First-principles data

r2SCAN+rVV10 run on hexagonal CsLa3Te4 (space group P63/mmc, #194) finished: total magnetic moment = 0.00 μB per formula unit
HSEsol run on PdPt3S4 (space group Cmmm) finished: total magnetic moment = 0.00 μB per formula unit
PBEsol+SOC run on cubic FeRhPdGa (space group F-43m, #216) (remark: another spin order may be lower) finished: total magnetic moment = 3.41 μB per formula unit
r2SCAN+D4 run on rhombohedral Pt3Se4 (space group R-3m, #166) finished: total magnetic moment = 0.00 μB per formula unit
r2SCAN+rVV10 run on GdInI6 (space group C2) finished: total magnetic moment = 7.00 μB per formula unit
r2SCAN run on rhombohedral Fe2AlGa3O8 (space group R-3m, #166) (remark: not the ground state) finished: total magnetic moment = 8.01 μB per formula unit
PBE+D3 run on magnetite (Fe3O4) (remark: D3 may have made this false) finished: total magnetic moment = 4.00 μB per formula unit
PBE0 run on monoclinic RbSc2NbO6 (space group C2/m, #12) finished: total magnetic moment = 0.00 μB per formula unit
r2SCAN+D3 run on pyrophanite (MnTiO3) (space group R-3, #148) (remark: D3 may have made this false; in its own antiferromagnetic order) finished: total magnetic moment = 0.00 μB per formula unit
r2SCAN run on tetragonal FePt2Ni (space group I-4m2, #119) (remark: another spin order may be lower) finished: total magnetic moment = 4.78 μB per formula unit
r2SCAN run on cubic CsAlO2 (space group Fd-3m, #227) finished: total magnetic moment = 0.00 μB per formula unit
HSE06 run on rock-salt MgS (space group Fm-3m, #225) finished: total magnetic moment = 0.00 μB per formula unit
r2SCAN run on tetragonal Mg2AlCSb (space group P4/mmm, #123) finished: total magnetic moment = 0.00 μB per formula unit
r2SCANh run on hexagonal SrAgAs (space group P63/mmc, #194) finished: total magnetic moment = 0.00 μB per formula unit
r2SCAN run on BaSmPt4 (space group F-43m) (remark: 4f moments left out) finished: total magnetic moment = 0.00 μB per formula unit
PBE run on tetragonal TiVO4 (space group I-4m2, #119) finished: total magnetic moment = 0.99 μB per formula unit